Simulation summary

Rb2ThS3 (#12) | r2SCAN+rVV10 shifted to the HSE06 gap | onset of direct absorption at 1 per μm: 4.08 eV | computed onset above band gap: 0.25 eV | onset of direct absorption at 10 per μm: 4.23 eV | direct absorption at 589 nm: 0.00 per μm | efficiency of an ideal solar cell 0.5 μm thick by direct absorption: 0.0 %
Zn2Mn2Nb2O9 (#165) | r2SCAN+U shifted to the HSE06 gap | onset of direct absorption at 1 per μm: 3.87 eV | computed onset above band gap: 0.71 eV | onset of direct absorption at 10 per μm: 4.03 eV | direct absorption at 589 nm: 0.00 per μm | efficiency of an ideal solar cell 0.5 μm thick by direct absorption: 0.3 %
Ag2NiGaF7 (#74) | r2SCAN+U shifted to the HSE06 gap | onset of direct absorption at 1 per μm: 4.72 eV | computed onset above band gap: 1.07 eV | onset of direct absorption at 10 per μm: 6.95 eV | direct absorption at 589 nm: 0.00 per μm | efficiency of an ideal solar cell 0.5 μm thick by direct absorption: 0.0 %
Rb4AgBr5 (#79) | r2SCAN+rVV10 shifted to the HSE06 gap | onset of direct absorption at 1 per μm: 4.66 eV | computed onset above band gap: 0.45 eV | onset of direct absorption at 10 per μm: 5.40 eV | direct absorption at 589 nm: 0.00 per μm | efficiency of an ideal solar cell 0.5 μm thick by direct absorption: 0.0 %
NaGeO(AsO4) (#15) | r2SCAN shifted to the HSE06 gap | onset of direct absorption at 1 per μm: 4.71 eV | computed onset above band gap: 0.36 eV | onset of direct absorption at 10 per μm: 5.72 eV | direct absorption at 589 nm: 0.00 per μm | efficiency of an ideal solar cell 0.5 μm thick by direct absorption: 0.0 %
Cs5BiMo4O16 (C2/c) | r2SCAN shifted to the HSE06 gap | onset of direct absorption at 1 per μm: 4.87 eV | computed onset above band gap: 0.00 eV | onset of direct absorption at 10 per μm: 5.00 eV | direct absorption at 589 nm: 0.00 per μm | efficiency of an ideal solar cell 0.5 μm thick by direct absorption: 0.0 %
K2CuTaS4 (#70) | r2SCAN+rVV10 shifted to the HSE06 gap | onset of direct absorption at 1 per μm: 3.57 eV | computed onset above band gap: 0.18 eV | onset of direct absorption at 10 per μm: 3.81 eV | direct absorption at 589 nm: 0.00 per μm | efficiency of an ideal solar cell 0.5 μm thick by direct absorption: 1.0 %
LiN3·H2O (#193) | r2SCAN shifted to the HSE06 gap | onset of direct absorption at 1 per μm: 5.55 eV | computed onset above band gap: 0.54 eV | onset of direct absorption at 10 per μm: 5.60 eV | direct absorption at 589 nm: 0.00 per μm | efficiency of an ideal solar cell 0.5 μm thick by direct absorption: 0.0 %
Ce2SF4 (R-3m) | r2SCAN+U shifted to the HSE06 gap | onset of direct absorption at 1 per μm: 4.11 eV | computed onset above band gap: 0.00 eV | onset of direct absorption at 10 per μm: 5.87 eV | direct absorption at 589 nm: 0.00 per μm | efficiency of an ideal solar cell 0.5 μm thick by direct absorption: 0.0 %
NaFeF6 (P42nm) | r2SCAN+U shifted to the HSE06 gap | onset of direct absorption at 1 per μm: 4.25 eV | computed onset above band gap: 0.29 eV | onset of direct absorption at 10 per μm: 4.66 eV | direct absorption at 589 nm: 0.00 per μm | efficiency of an ideal solar cell 0.5 μm thick by direct absorption: 0.0 %
C10H17Cl3CuN4O (P-1) | r2SCAN+rVV10 shifted to the HSE06 gap | onset of direct absorption at 1 per μm: 3.21 eV | computed onset above band gap: 0.03 eV | onset of direct absorption at 10 per μm: 3.21 eV | direct absorption at 589 nm: 0.00 per μm | efficiency of an ideal solar cell 0.5 μm thick by direct absorption: 1.4 %
Tl2CdCl4 (#55) | r2SCAN+rVV10 shifted to the HSE06 gap | onset of direct absorption at 1 per μm: 3.89 eV | computed onset above band gap: 0.17 eV | onset of direct absorption at 10 per μm: 4.66 eV | direct absorption at 589 nm: 0.00 per μm | efficiency of an ideal solar cell 0.5 μm thick by direct absorption: 0.1 %
CsAgLaBr5 (#15) | r2SCAN+rVV10 shifted to the HSE06 gap | onset of direct absorption at 1 per μm: 4.40 eV | computed onset above band gap: 0.10 eV | onset of direct absorption at 10 per μm: 4.67 eV | direct absorption at 589 nm: 0.00 per μm | efficiency of an ideal solar cell 0.5 μm thick by direct absorption: 0.0 %
C12H14N2O2S (P21) | r2SCAN+rVV10 shifted to the HSE06 gap | onset of direct absorption at 1 per μm: 4.83 eV | computed onset above band gap: 0.14 eV | onset of direct absorption at 10 per μm: 5.15 eV | direct absorption at 589 nm: 0.00 per μm | efficiency of an ideal solar cell 0.5 μm thick by direct absorption: 0.0 %
lithium formate monohydrate (#33) | r2SCAN+rVV10 shifted to the HSE06 gap | onset of direct absorption at 1 per μm: 7.27 eV | computed onset above band gap: 0.05 eV | onset of direct absorption at 10 per μm: 7.65 eV | direct absorption at 589 nm: 0.00 per μm | efficiency of an ideal solar cell 0.5 μm thick by direct absorption: 0.0 %
α-NH4B5O6(OH)4·2H2O | r2SCAN+rVV10 shifted to the HSE06 gap | onset of direct absorption at 1 per μm: 8.23 eV | computed onset above band gap: 0.69 eV | onset of direct absorption at 10 per μm: 9.50 eV | direct absorption at 589 nm: 0.00 per μm | efficiency of an ideal solar cell 0.5 μm thick by direct absorption: 0.0 %
TbDyO2(CN2) (#156) | r2SCAN shifted to the HSE06 gap (remark: 4f levels left out) | onset of direct absorption at 1 per μm: 5.92 eV | computed onset above band gap: 0.75 eV | onset of direct absorption at 10 per μm: 6.27 eV | direct absorption at 589 nm: 0.00 per μm | efficiency of an ideal solar cell 0.5 μm thick by direct absorption: 0.0 %
Lu4Zr3O12 (#2) | r2SCAN shifted to the HSE06 gap | onset of direct absorption at 1 per μm: 6.00 eV | computed onset above band gap: 0.16 eV | onset of direct absorption at 10 per μm: 6.39 eV | direct absorption at 589 nm: 0.00 per μm | efficiency of an ideal solar cell 0.5 μm thick by direct absorption: 0.0 %
Rb2Sr2TeO6 (C2/m) | r2SCAN shifted to the HSE06 gap | onset of direct absorption at 1 per μm: 4.68 eV | computed onset above band gap: 0.71 eV | onset of direct absorption at 10 per μm: 5.25 eV | direct absorption at 589 nm: 0.00 per μm | efficiency of an ideal solar cell 0.5 μm thick by direct absorption: 0.0 %
Cs2MgCdBr6 (R-3m) | r2SCAN+rVV10 shifted to the HSE06 gap | onset of direct absorption at 1 per μm: 3.99 eV | computed onset above band gap: 0.33 eV | onset of direct absorption at 10 per μm: 5.26 eV | direct absorption at 589 nm: 0.00 per μm | efficiency of an ideal solar cell 0.5 μm thick by direct absorption: 0.0 %
Rb3InOS2 (C2/m) | r2SCAN+rVV10 shifted to the HSE06 gap | onset of direct absorption at 1 per μm: 3.40 eV | computed onset above band gap: 0.27 eV | onset of direct absorption at 10 per μm: 4.07 eV | direct absorption at 589 nm: 0.00 per μm | efficiency of an ideal solar cell 0.5 μm thick by direct absorption: 1.6 %
ScSnNbO6 (P42nm) | r2SCAN shifted to the HSE06 gap | onset of direct absorption at 1 per μm: 4.51 eV | computed onset above band gap: 0.76 eV | onset of direct absorption at 10 per μm: 5.15 eV | direct absorption at 589 nm: 0.00 per μm | efficiency of an ideal solar cell 0.5 μm thick by direct absorption: 0.0 %
Rb2In4O7 (#162) | r2SCAN shifted to the HSE06 gap | onset of direct absorption at 1 per μm: 3.33 eV | computed onset above band gap: 0.31 eV | onset of direct absorption at 10 per μm: 3.84 eV | direct absorption at 589 nm: 0.00 per μm | efficiency of an ideal solar cell 0.5 μm thick by direct absorption: 2.1 %
Mg3O(OH)4 (#164) | r2SCAN+rVV10 shifted to the HSE06 gap | onset of direct absorption at 1 per μm: 5.88 eV | computed onset above band gap: 0.04 eV | onset of direct absorption at 10 per μm: 6.98 eV | direct absorption at 589 nm: 0.00 per μm | efficiency of an ideal solar cell 0.5 μm thick by direct absorption: 0.0 %
NaAgTcCl6 (#163) | r2SCAN shifted to the HSE06 gap | onset of direct absorption at 1 per μm: 2.90 eV | computed onset above band gap: 0.13 eV | onset of direct absorption at 10 per μm: 3.01 eV | direct absorption at 589 nm: 0.00 per μm | efficiency of an ideal solar cell 0.5 μm thick by direct absorption: 5.8 %
Li2MgGeSe4 (#31) | r2SCAN shifted to the HSE06 gap | onset of direct absorption at 1 per μm: 2.95 eV | computed onset above band gap: 0.12 eV | onset of direct absorption at 10 per μm: 3.52 eV | direct absorption at 589 nm: 0.00 per μm | efficiency of an ideal solar cell 0.5 μm thick by direct absorption: 5.4 %
Li2Mg2TeO6 (C2/m) | r2SCAN shifted to the HSE06 gap | onset of direct absorption at 1 per μm: 5.53 eV | computed onset above band gap: 0.45 eV | onset of direct absorption at 10 per μm: 6.01 eV | direct absorption at 589 nm: 0.00 per μm | efficiency of an ideal solar cell 0.5 μm thick by direct absorption: 0.0 %
LiPaNpO6 (#163) | r2SCAN shifted to the HSE06 gap | onset of direct absorption at 1 per μm: 3.65 eV | computed onset above band gap: 0.14 eV | onset of direct absorption at 10 per μm: 4.10 eV | direct absorption at 589 nm: 0.00 per μm | efficiency of an ideal solar cell 0.5 μm thick by direct absorption: 0.4 %
KCO (#139) | r2SCAN shifted to the HSE06 gap | onset of direct absorption at 1 per μm: 4.12 eV | computed onset above band gap: 0.51 eV | onset of direct absorption at 10 per μm: 5.99 eV | direct absorption at 589 nm: 0.00 per μm | efficiency of an ideal solar cell 0.5 μm thick by direct absorption: 0.3 %
SrAgRhF6 (#149) | r2SCAN shifted to the HSE06 gap | onset of direct absorption at 1 per μm: 4.34 eV | computed onset above band gap: 0.06 eV | onset of direct absorption at 10 per μm: 7.81 eV | direct absorption at 589 nm: 0.00 per μm | efficiency of an ideal solar cell 0.5 μm thick by direct absorption: 0.0 %
BiMoO4Cl (#12) | r2SCAN shifted to the HSE06 gap+SOC | onset of direct absorption at 1 per μm: 4.04 eV | computed onset above band gap: 0.16 eV | onset of direct absorption at 10 per μm: 4.24 eV | direct absorption at 589 nm: 0.00 per μm | efficiency of an ideal solar cell 0.5 μm thick by direct absorption: 0.0 %
Ca2MgV2O8·2H2O (#2) | r2SCAN shifted to the HSE06 gap | onset of direct absorption at 1 per μm: 5.51 eV | computed onset above band gap: 0.16 eV | onset of direct absorption at 10 per μm: 5.58 eV | direct absorption at 589 nm: 0.00 per μm | efficiency of an ideal solar cell 0.5 μm thick by direct absorption: 0.0 %